r2SCAN predicts that V2Ta3Nb2C7 (space group R3m) (+2.4% uniaxial strain along [0001], other dimensions held) has a D(E) averaged from about 0.4 eV below to about 0.4 eV above EF of 0.406 states/eV per atom, a strain energy of 10.29 meV per atom and a uniaxial stress (tension positive) of 12.80 GPa.
TM predicts that a neutral N interstitial in Ba2Pd3In (space group R-3m) (24-atom cell) has a D(E) averaged from about 0.4 eV below to about 0.4 eV above EF of 0.491 states/eV per atom.
PBEsol predicts that neutral V_Ag (site 2 of 7) in AuAg12Sn3 (space group Amm2) (32-atom supercell) has a D(E) averaged from about 0.4 eV below to about 0.4 eV above EF of 0.301 states/eV per atom.
r2SCAN+D3(BJ) gives VW3S4Te4 (space group Pm) a D(E) averaged from about 0.4 eV below to about 0.4 eV above EF of 0.304 states/eV per atom.
PBEsol predicts that Fe3PdPtNi7 (space group Pmmm) has a D(E) averaged from about 0.4 eV below to about 0.4 eV above EF of 0.922 states/eV per atom, a spin polarization around the Fermi energy of -59.40 %, a Voigt–Reuss–Hill shear modulus of 103.6 GPa, an isotropic Young's modulus in the Voigt–Reuss–Hill (VRH) scheme of 269.1 GPa, a highest spin moment of any atom of 3.001 Bohr magnetons and a Poisson's ratio (Voigt–Reuss–Hill average) of 0.299.
PBEsol gives Nb_Pt in Cu3Au-type PtCu3 (1 of 8 replaced) (remark: doubtful: the average over energy may be far from the value at the Fermi level itself, and can even change the other way) a D(E) averaged from about 0.4 eV below to about 0.4 eV above EF of 0.484 states/eV per atom.
r2SCAN+rVV10 gives S_Se (next to 2 Ir and 1 Ni) in IrNiSe4 (space group C2/m) (1 of 24 replaced) a D(E) averaged from about 0.4 eV below to about 0.4 eV above EF of 0.412 states/eV per atom.
PBEsol predicts that neutral V_Ge (6-fold site) in Ni6HfGe4 (space group P-6m2) (33-atom supercell) has a D(E) averaged from about 0.4 eV below to about 0.4 eV above EF of 0.560 states/eV per atom.
rVV10 gives NbTi2SnS8 (space group P3m1) a D(E) averaged from about 0.4 eV below to about 0.4 eV above EF of 0.352 states/eV per atom, a Voigt–Reuss–Hill shear modulus of 21.05 GPa, an isotropic Young's modulus in the Voigt–Reuss–Hill (VRH) scheme of 53.94 GPa, a c11 of 133.8 GPa, a c12 of 32.81 GPa and a c13 of 13.16 GPa.
HSE06 gives neutral V_Pd (5-fold site) in LaPd2GaGe (space group P4/nmm) (30-atom supercell) a D(E) averaged from about 0.4 eV below to about 0.4 eV above EF of 0.546 states/eV per atom.
r2SCAN gives Co2Ni2In2BiSb (space group Pm) (2 + 2 superlattice) a D(E) averaged from about 0.4 eV below to about 0.4 eV above EF of 0.674 states/eV per atom.
HSE06 gives Cl_S in In5Te2Se2S (space group R3m) (1 of 4 replaced) a D(E) averaged from about 0.4 eV below to about 0.4 eV above EF of 0.260 states/eV per atom.
r2SCAN gives neutral V_S in Y6As3TeS2 (space group C2/m) (36-atom supercell) a D(E) averaged from about 0.4 eV below to about 0.4 eV above EF of 0.341 states/eV per atom.
LAK gives ZrTa2N (space group P4/nmm) a D(E) averaged from about 0.4 eV below to about 0.4 eV above EF of 0.611 states/eV per atom.
rVV10 predicts that PtSSe (space group Cm) has a D(E) averaged from about 0.4 eV below to about 0.4 eV above EF of 0.219 states/eV per atom.
r2SCAN gives TaNbSn4 (space group I4/mcm) a D(E) averaged from about 0.4 eV below to about 0.4 eV above EF of 0.524 states/eV per atom.